Simulation summary

1T-VSe2 in No. 164; r2SCAN+D4; unit cell volume (3 atoms) 62.25 Å³
orthorhombic Sr-Mg-Ni compound SrMg2Ni in No. 63; PET-OMat-S (machine-learned potential); volume of the unit cell 385.2 Å³; number of atoms in the cell 16; volume per atom 24.07 Å³
cubic cesium mercury bismuth fluoride (Cs2HgBiF6) in No. 225; PET-MAD-S 1.6 (machine-learned potential); volume of the unit cell 896.0 Å³; number of atoms in the cell 40
monoclinic InGa2As2Sb in No. 8; DFT-LDA; cell volume (Z = 4) 622.4 Å³
trigonal K3S2O in No. 143; DFT-LDA; unit cell volume 288.6 Å³; number of atoms in the cell 12
tetragonal Mn-Ni compound MnNi in No. 123; optB88-vdW; unit cell volume (Z = 1) 23.16 Å³
rhombohedral Cs4HfGeCl12 in No. 166; r2SCAN meta-GGA; conventional cell volume (hexagonal axes, 54 atoms) 1694 Å³
wurtzite GaN in P63mc; DFT-LDA; volume of the unit cell (4 atoms) 46.03 Å³
D022 NbAl3; HSE06 hybrid DFT; volume of the unit cell (8 atoms) 125.8 Å³
tetragonal gallium arsenide (GaAs) in No. 136; Tersoff (force field); unit cell volume 191.0 Å³; number of atoms in the cell 8; volume per atom 23.87 Å³
C18H10Br2Cl4N2 in P21/c; r2SCAN+rVV10; unit cell volume 908.6 Å³; number of atoms in the cell 72
AgP3 in Pm-3m; GGA-PBE; cell volume 65.21 Å³; number of atoms in the cell 4
Ti3AsO2 in P-3m1; OFR2; cell volume 70.82 Å³; number of formula units Z 1
trigonal Li-Mg-Hg compound Li3MgHg2 in No. 164; r2SCAN meta-GGA; volume of the conventional unit cell 109.3 Å³; number of formula units Z 1
rhombohedral In4AlPAs4 in No. 160; PET-OMat-S (machine-learned potential); unit cell volume (hexagonal axes) 831.2 Å³; number of formula units Z 3; volume per atom 27.71 Å³
trigonal cobalt indium silicide (Co2In2Si3) in No. 164; r2SCAN meta-GGA; conventional cell volume 1247 Å³; number of atoms in the cell 77
tetragonal calcium vanadium oxide (Ca2V3O5) in No. 84; r2SCAN meta-GGA; cell volume (Z = 2) 225.6 Å³
hexagonal lithium copper antimonide (Li2CuSb) in No. 194; optB88-vdW; unit cell volume (Z = 2) 149.8 Å³; volume per atom 18.72 Å³
VTiSn2C4 in P3m1; r2SCAN+rVV10; cell volume V (Z = 1) 112.8 Å³
trigonal silver beryllium tin sulfide (Ag2Be2SnS5) in No. 164; r2SCAN+rVV10; cell volume V (Z = 1) 186.4 Å³
monoclinic Cs2Pb2BrCl5 in No. 8; r2SCAN meta-GGA; unit cell volume 701.0 Å³; number of formula units Z 2
HfSi2O6 in C2/c; GGA-PBEsol; conventional cell volume (Z = 4) 458.6 Å³
cubic Hf-Al compound Hf3Al in No. 223; AM05; unit cell volume 159.6 Å³; number of formula units Z 2; volume per atom 19.95 Å³
rhombohedral radium strontium fluoride (RaSrF2) in No. 166; HSE06 hybrid DFT; conventional cell volume (hexagonal axes) 366.0 Å³; number of formula units Z 3
Nb2CSb MAX phase; SevenNet-l3i5 (machine-learned potential); volume of the conventional unit cell 131.2 Å³; number of formula units Z 2; volume per atom 16.40 Å³
tetragonal Ba2MgS2I2 in No. 139; MS2; unit cell volume 448.2 Å³; number of atoms in the cell 14; volume per atom 32.02 Å³
MgIn10Se8S8 in R-3m; r2SCAN+rVV10; unit cell volume (hexagonal axes) 1986 Å³; number of atoms in the cell 81; volume per atom 24.52 Å³
cubic Ta-Ni-Al compound TaNiAl in No. 216; GGA-PBE; cell volume V 192.4 Å³; number of atoms in the cell 12
triclinic Ta5Nb3AlGaGe2 in No. 1; vdW-DF2; cell volume 216.6 Å³; number of atoms in the cell 12
orthorhombic Nb-Ta-Mo compound Nb2TaMo3 in No. 35; r2SCAN meta-GGA; unit-cell volume 200.8 Å³; number of formula units Z 2; volume per atom 16.73 Å³
rhombohedral sodium chromium bromide (NaCrBr3) in No. 161; r2SCAN+rVV10; volume of the conventional unit cell (hexagonal axes, Z = 6) 773.7 Å³
monoclinic zinc lanthanum gold telluride (Zn2LaAuTe4) in No. 10; GGA-PBEsol (remark: doubtful: the cell's symmetry or starting geometry may have kept it from a lower structure); unit cell volume (Z = 1) 209.8 Å³; volume per atom 26.23 Å³